Ba₄GaSb₄ (barium gallium antimonide) [P4₂/nmc, No. 137] | r²SCAN+rVV10 | states at Fermi level with spin-orbit coupling: 0.50 per eV per atom
Ta-Nb-W-Mo compound TaNb₂W₂Mo₄ [C2/m, No. 12] | DFT (r2SCAN) | states at Fermi level with spin-orbit coupling: 0.47 per eV per atom
Fe2Pt2Cu [C2/m] | DFT (r2SCAN) | states at Fermi level with spin-orbit coupling: 0.49 per eV per atom | cohesive energy with spin-orbit coupling: 4.89 eV/atom
Nb-Rh-Sn compound Nb₅Rh₆Sn [Cmmm, No. 65] | DFT (r2SCAN) | states at Fermi level with spin-orbit coupling: 0.78 per eV per atom